Simulation summary

Within GW (G₀W₀@PBE), argutite (GeO2) (at 1.5 GPa) is found to have a calculated VBM–CBM gap of 3.72 eV. When GeO2 (rutile, P42/mnm) at ambient pressure is measured, the band gap is 4.68 eV. Mn3Pt (P6_3/mmc) (uniaxially strained by +4.5% along [1-100], zero transverse strain) was studied in DFT-PBE, where its total DOS at the Fermi energy equals 0.517 states/eV per atom. MnThN3 (Pm-3m) was studied in DFT-r2SCAN, where its volumetric mass density equals 9.83 g/cm3, its cohesive energy (E_coh) equals 5.63 eV per atom and its density of states at the Fermi level equals 0.695 per eV per atom. CeMn2 (Fd-3m) was studied in DFT-r2SCAN, where its maximum local magnetic moment equals 3.73 Bohr magnetons, its μ_0M_s equals 0.00 T and its unsigned degree of spin polarisation at E_F equals 0.0 %. Sn2Pb2Se3S (I4/mmm) was studied in PET-OMAD-S (machine-learned potential), where its Voigt–Reuss–Hill shear modulus equals 23.00 GPa, its Young's modulus (Voigt–Reuss–Hill average) equals 59.93 GPa and its highest zone-center phonon frequency of the computed cell equals 143.7 cm-1. TiTa3S8 (P-3m1) was studied in DFT-r2SCAN, where its volumetric mass density equals 5.74 g/cm3, its formation energy with respect to competing phases equals 8 meV atom⁻¹, its cohesive energy (E_coh) equals 5.62 eV per atom and its density of states at the Fermi level equals 0.46 per eV per atom. Within r2SCAN+rVV10, Mg2Zn2Nb2O9 (P-3c1) is found to have a volume of 10.8 Å^3/atom. GaAs, doped with 10^17 cm⁻³ Zn, grown at 800 °C with anion share 0 was studied in r2SCAN, where its log₁₀(p/cm⁻³) equals 17.44, its log10 dopant solubility [cm^-3] equals 19.81 and its supersaturation (μ − μ_sat) equals -0.970 eV. Na2(NO2)(NO3) (P1) was studied in DFT-r2SCAN, where its volumetric mass density equals 2.14 g/cm3, its formation energy with respect to competing phases equals 52 meV atom⁻¹ and its cohesive energy (E_coh) equals 3.81 eV per atom. MgHgZnTe3 (P3m1) was studied in DFT-PBEsol, where its enthalpy of formation equals -0.43 eV per atom. Within DFT-r2SCAN, K2PbO3 (Cmc2_1) is found to have a volumetric mass density of 4.98 g/cm3, a formation energy with respect to competing phases of 29 meV atom⁻¹ and a cohesive energy (E_coh) of 3.55 eV per atom. LiHgMoF6 (P-31c) was studied in r2SCAN+U, where its maximum local magnetic moment equals 1.75 Bohr magnetons, its μ_0M_s equals 0.00 T and its energy change from FM to the most stable non-FM ordering equals -1 meV per magnetic atom.